First-principles data

## gamma-MnP4, phosphorus vacancy (V_P), site 4a at 0.29 0.06 0.52
r²SCAN with HSE06 band edges results
remark: further charges may be stable
zero phonon line (hole capture at charge -1): 1.01 eV
relaxation energy (hole capture at charge -1): 0.11 eV
mean phonon energy (hole capture at charge -1): 36 meV
lower bound on the Huang Rhys factor (hole capture at charge -1): 3.0
classical barrier to nonradiative capture (hole capture at charge -1): 1.89 eV
emission peak if radiative (hole capture at charge -1): 0.90 eV

## BeMgP4Si2 [I-4, no. 82], silicon vacancy (V_Si), site 2d at 0 0.5 0.75
r²SCAN with HSE06 band edges results
zero phonon line (electron capture at charge +1): 1.31 eV
relaxation energy (electron capture at charge +1): 0.37 eV
mean phonon energy (electron capture at charge +1): 37 meV
lower bound on the Huang Rhys factor (electron capture at charge +1): 10.1
classical barrier to nonradiative capture (electron capture at charge +1): 0.59 eV
emission peak if radiative (electron capture at charge +1): 0.93 eV

## bismuthinite (Bi2S3) [Pnma, no. 62], sulfur vacancy (V_S), site 4c at 0.21 0.25 0.31
r²SCAN+rVV10 with HSE06 band edges results
remark: further charges may be stable
zero phonon line (hole capture at charge 0): 1.26 eV
relaxation energy (hole capture at charge 0): 0.73 eV
mean phonon energy (hole capture at charge 0): 10 meV
lower bound on the Huang Rhys factor (hole capture at charge 0): 70.5
classical barrier to nonradiative capture (hole capture at charge 0): 0.10 eV
emission peak if radiative (hole capture at charge 0): 0.53 eV

## cubic Mg3P2, oxygen substituting for phosphorus (O_P), site 24d at 0.27 0 0.25
r²SCAN with HSE06 band edges results
zero phonon line (hole capture at charge 0): 1.99 eV
relaxation energy (hole capture at charge 0): 0.65 eV
mean phonon energy (hole capture at charge 0): 35 meV
lower bound on the Huang Rhys factor (hole capture at charge 0): 18.5
classical barrier to nonradiative capture (hole capture at charge 0): 0.69 eV
emission peak if radiative (hole capture at charge 0): 1.34 eV

## orthorhombic GeMgN2 [Pna21, no. 33], aluminum substituting for germanium (Al_Ge)
r²SCAN with HSE06 band edges results
remark: further charges may be stable
zero phonon line (electron capture at charge 0): 3.21 eV
relaxation energy (electron capture at charge 0): 0.55 eV
mean phonon energy (electron capture at charge 0): 70 meV
lower bound on the Huang Rhys factor (electron capture at charge 0): 7.9
classical barrier to nonradiative capture (electron capture at charge 0): 3.19 eV
emission peak if radiative (electron capture at charge 0): 2.66 eV

## Sc2Se2Te [Immm, no. 71], native selenium interstitial (Se_i)
r²SCAN+rVV10 with HSE06 band edges results
remark: further charges may be stable
zero phonon line (hole capture at charge -1): 1.16 eV
relaxation energy (hole capture at charge -1): 0.56 eV
mean phonon energy (hole capture at charge -1): 20 meV
lower bound on the Huang Rhys factor (hole capture at charge -1): 28.7
classical barrier to nonradiative capture (hole capture at charge -1): 0.16 eV
emission peak if radiative (hole capture at charge -1): 0.60 eV

## ordered Ga0.75Al0.25Sb [P-43m, no. 215], oxygen substituting for antimony (O_Sb)
r²SCAN+rVV10 with HSE06 band edges results
remark: further charges may be stable
zero phonon line (electron capture at charge +1): 0.56 eV
relaxation energy (electron capture at charge +1): 0.30 eV
mean phonon energy (electron capture at charge +1): 11 meV
lower bound on the Huang Rhys factor (electron capture at charge +1): 27.8
classical barrier to nonradiative capture (electron capture at charge +1): 0.06 eV

## CdCON2H4Cl2 [P-1], O on N's site, site 2i at 0.23 0.84 0.42
r²SCAN+rVV10 with HSE06 band edges results
zero phonon line (hole capture at charge 0): 3.77 eV
relaxation energy (hole capture at charge 0): 1.49 eV
mean phonon energy (hole capture at charge 0): 35 meV
lower bound on the Huang Rhys factor (hole capture at charge 0): 42.6
classical barrier to nonradiative capture (hole capture at charge 0): 0.88 eV
emission peak if radiative (hole capture at charge 0): 2.28 eV

## BiO6ScSr2 [P21/c, no. 14], nitrogen substituting for oxygen (N_O), site 4e at 0.33 0.21 0.04
r²SCAN with HSE06 band edges results
zero phonon line (hole capture at charge -1): 2.26 eV
relaxation energy (hole capture at charge -1): 0.87 eV
mean phonon energy (hole capture at charge -1): 53 meV
lower bound on the Huang Rhys factor (hole capture at charge -1): 16.4
classical barrier to nonradiative capture (hole capture at charge -1): 0.56 eV
emission peak if radiative (hole capture at charge -1): 1.39 eV

## Ag3S4Ta [P-43m, no. 215], tungsten substituting for tantalum (W_Ta)
r²SCAN+rVV10 with HSE06 band edges results
zero phonon line (electron capture at charge +1): 1.53 eV
relaxation energy (electron capture at charge +1): 0.07 eV
emission peak if radiative (electron capture at charge +1): 1.45 eV
emission width at 300 K (electron capture at charge +1): 0.14 eV

## 1T-PtS2, manganese substituting for platinum (Mn_Pt)
r²SCAN+rVV10 with HSE06 band edges results
zero phonon line (hole capture at charge -1): 0.90 eV
relaxation energy (hole capture at charge -1): 0.12 eV
mean phonon energy (hole capture at charge -1): 32 meV
emission peak if radiative (hole capture at charge -1): 0.78 eV

## Zn2As2O7 [C2/c], F on O's site, site 8f at 0.05 0.35 0.44
r²SCAN with HSE06 band edges results
zero phonon line (hole capture at charge -1): 2.12 eV
relaxation energy (hole capture at charge -1): 1.09 eV
classical barrier to nonradiative capture (hole capture at charge -1): 0.24 eV
emission peak if radiative (hole capture at charge -1): 1.03 eV

## ordered SrSe0.75S0.25 [P4/mmm, no. 123], nitrogen substituting for selenium (N_Se), site 2g at 0 0 0.25
r²SCAN+rVV10 with HSE06 band edges results
zero phonon line (electron capture at charge 0): 1.64 eV
relaxation energy (electron capture at charge 0): 0.66 eV
mean phonon energy (electron capture at charge 0): 19 meV
lower bound on the Huang Rhys factor (electron capture at charge 0): 35.6
classical barrier to nonradiative capture (electron capture at charge 0): 0.36 eV
emission peak if radiative (electron capture at charge 0): 0.98 eV

## CaGeO5Zr [P-1, no. 2], lithium substituting for calcium (Li_Ca)
r²SCAN with HSE06 band edges results
remark: further charges may be stable
zero phonon line (electron capture at charge 0): 4.21 eV
relaxation energy (electron capture at charge 0): 1.55 eV
mean phonon energy (electron capture at charge 0): 54 meV
lower bound on the Huang Rhys factor (electron capture at charge 0): 28.5
classical barrier to nonradiative capture (electron capture at charge 0): 1.15 eV
emission peak if radiative (electron capture at charge 0): 2.66 eV

## beta-NaFeO2-type InLiSe2, magnesium substituting for indium (Mg_In)
r²SCAN+rVV10 with HSE06 band edges results
zero phonon line (electron capture at charge 0): 2.10 eV
relaxation energy (electron capture at charge 0): 0.41 eV
mean phonon energy (electron capture at charge 0): 32 meV
lower bound on the Huang Rhys factor (electron capture at charge 0): 12.9
classical barrier to nonradiative capture (electron capture at charge 0): 1.75 eV
emission peak if radiative (electron capture at charge 0): 1.69 eV

## O3Te [R-3c, no. 167], nickel substituting for tellurium (Ni_Te)
r²SCAN with HSE06 band edges results
zero phonon line (hole capture at charge -1): 1.49 eV
relaxation energy (hole capture at charge -1): 0.40 eV
mean phonon energy (hole capture at charge -1): 54 meV
lower bound on the Huang Rhys factor (hole capture at charge -1): 7.5
classical barrier to nonradiative capture (hole capture at charge -1): 0.73 eV
emission peak if radiative (hole capture at charge -1): 1.09 eV

## krieselite (Al2F2GeO4), antimony substituting for germanium (Sb_Ge)
r²SCAN with HSE06 band edges results
zero phonon line (hole capture at charge 0): 4.19 eV
relaxation energy (hole capture at charge 0): 1.24 eV
mean phonon energy (hole capture at charge 0): 90 meV
lower bound on the Huang Rhys factor (hole capture at charge 0): 13.8
emission peak if radiative (hole capture at charge 0): 2.95 eV

## brannerite-type O6V2Zn [C2/m, no. 12], zinc-on-vanadium antisite defect (Zn_V)
r²SCAN with HSE06 band edges results
remark: further charges may be stable
zero phonon line (hole capture at charge -3): 2.07 eV
relaxation energy (hole capture at charge -3): 0.67 eV
mean phonon energy (hole capture at charge -3): 45 meV
lower bound on the Huang Rhys factor (hole capture at charge -3): 14.8
classical barrier to nonradiative capture (hole capture at charge -3): 0.74 eV
emission peak if radiative (hole capture at charge -3): 1.40 eV

## BaZrF6 [Cmme], interstitial Ba
r²SCAN with HSE06 band edges results
remark: further charges may be stable
zero phonon line (hole capture at charge +1): 7.29 eV
relaxation energy (hole capture at charge +1): 1.44 eV
mean phonon energy (hole capture at charge +1): 41 meV
classical barrier to nonradiative capture (hole capture at charge +1): 5.92 eV
emission peak if radiative (hole capture at charge +1): 5.85 eV
emission width at 300 K (hole capture at charge +1): 0.70 eV

## HfS2 [P63/mmc, no. 194], phosphorus substituting for sulfur (P_S)
r²SCAN+rVV10 with HSE06 band edges results
zero phonon line (electron capture at charge 0): 1.13 eV
relaxation energy (electron capture at charge 0): 0.53 eV
mean phonon energy (electron capture at charge 0): 25 meV
lower bound on the Huang Rhys factor (electron capture at charge 0): 21.1
classical barrier to nonradiative capture (electron capture at charge 0): 0.17 eV
emission peak if radiative (electron capture at charge 0): 0.60 eV

## AgIn5Se8 [P-42m, no. 111], silver vacancy (V_Ag)
r²SCAN+rVV10 with HSE06 band edges results
remark: further charges may be stable
zero phonon line (electron capture at charge 0): 0.67 eV
relaxation energy (electron capture at charge 0): 0.49 eV
mean phonon energy (electron capture at charge 0): 18 meV
lower bound on the Huang Rhys factor (electron capture at charge 0): 27.0
classical barrier to nonradiative capture (electron capture at charge 0): 0.02 eV

## Cd3SSe2 [Cc, no. 9], sulfur-on-cadmium antisite defect (S_Cd), site 4a at 0.02 0.42 0.01
r²SCAN+rVV10 with HSE06 band edges results
zero phonon line (electron capture at charge +1): 1.28 eV
relaxation energy (electron capture at charge +1): 0.51 eV
mean phonon energy (electron capture at charge +1): 26 meV
lower bound on the Huang Rhys factor (electron capture at charge +1): 19.3
classical barrier to nonradiative capture (electron capture at charge +1): 0.29 eV
emission peak if radiative (electron capture at charge +1): 0.77 eV

## benitoite-type BaO9Si4, carbon substituting for oxygen (C_O), site 6k at 0.4 0.26 0.25
DFT-HSE06 results
remark: further charges may be stable
zero phonon line (electron capture at charge 0): 3.26 eV
relaxation energy (electron capture at charge 0): 1.59 eV
mean phonon energy (electron capture at charge 0): 74 meV
lower bound on the Huang Rhys factor (electron capture at charge 0): 21.5
classical barrier to nonradiative capture (electron capture at charge 0): 0.44 eV
emission peak if radiative (electron capture at charge 0): 1.67 eV

## ordered Cd0.25Zn0.75Se [P-43m, no. 215], native selenium interstitial (Se_i)
r²SCAN with HSE06 band edges results
zero phonon line (electron capture at charge +1): 1.64 eV
relaxation energy (electron capture at charge +1): 0.26 eV
emission peak if radiative (electron capture at charge +1): 1.38 eV
emission width at 300 K (electron capture at charge +1): 0.28 eV

## AgAsMgO4 [I-4, no. 82], lithium substituting for magnesium (Li_Mg)
r²SCAN with HSE06 band edges results
remark: further charges may be stable
zero phonon line (electron capture at charge 0): 1.94 eV
relaxation energy (electron capture at charge 0): 0.95 eV
mean phonon energy (electron capture at charge 0): 62 meV
lower bound on the Huang Rhys factor (electron capture at charge 0): 15.3
classical barrier to nonradiative capture (electron capture at charge 0): 0.26 eV
emission peak if radiative (electron capture at charge 0): 0.99 eV

## BaSr3F8 [Pm-3m], F vacancy
r²SCAN with HSE06 band edges results
zero phonon line (hole capture at charge 0): 6.88 eV
relaxation energy (hole capture at charge 0): 1.53 eV
mean phonon energy (hole capture at charge 0): 30 meV
lower bound on the Huang Rhys factor (hole capture at charge 0): 50.4
classical barrier to nonradiative capture (hole capture at charge 0): 4.66 eV
emission peak if radiative (hole capture at charge 0): 5.35 eV

## Se2Si [P21/c, no. 14], bromine substituting for selenium (Br_Se), site 4e at 0.28 0.03 0.62
r²SCAN+rVV10 with HSE06 band edges results
zero phonon line (electron capture at charge 0): 1.55 eV
relaxation energy (electron capture at charge 0): 1.42 eV

## α-quartz-type AlO4P, fluorine substituting for oxygen (F_O), site 6c at 0.12 0.71 0.27
r²SCAN with HSE06 band edges results
zero phonon line (hole capture at charge -1): 4.41 eV
relaxation energy (hole capture at charge -1): 2.29 eV
mean phonon energy (hole capture at charge -1): 62 meV
classical barrier to nonradiative capture (hole capture at charge -1): 0.49 eV
emission peak if radiative (hole capture at charge -1): 2.11 eV
emission width at 300 K (hole capture at charge -1): 0.97 eV

## orthorhombic BaF2 [Pnma], S on F's site, site 4c at 0.47 0.25 0.83
r²SCAN with HSE06 band edges results
remark: further charges may be stable
zero phonon line (electron capture at charge 0): 4.75 eV
relaxation energy (electron capture at charge 0): 1.16 eV
mean phonon energy (electron capture at charge 0): 32 meV
lower bound on the Huang Rhys factor (electron capture at charge 0): 36.0
classical barrier to nonradiative capture (electron capture at charge 0): 2.76 eV
emission peak if radiative (electron capture at charge 0): 3.58 eV

## NbO4Sc [Pnc2, no. 30], scandium-on-niobium antisite defect (Sc_Nb)
r²SCAN with HSE06 band edges results
remark: further charges may be stable
zero phonon line (electron capture at charge -1): 3.57 eV

## h-BN, manganese substituting for boron (Mn_B)
r²SCAN+rVV10 with HSE06 band edges results
zero phonon line (electron capture at charge +1): 3.33 eV
relaxation energy (electron capture at charge +1): 0.49 eV
mean phonon energy (electron capture at charge +1): 132 meV
lower bound on the Huang Rhys factor (electron capture at charge +1): 3.8
classical barrier to nonradiative capture (electron capture at charge +1): 4.06 eV
emission peak if radiative (electron capture at charge +1): 2.83 eV

## macedonite (O3PbTi), fluorine substituting for oxygen (F_O), site 1b at 0.5 0.5 0.84
r²SCAN with HSE06 band edges results
remark: further charges may be stable
zero phonon line (hole capture at charge 0): 2.54 eV
relaxation energy (hole capture at charge 0): 0.78 eV
mean phonon energy (hole capture at charge 0): 82 meV
lower bound on the Huang Rhys factor (hole capture at charge 0): 9.5
classical barrier to nonradiative capture (hole capture at charge 0): 1.00 eV
emission peak if radiative (hole capture at charge 0): 1.76 eV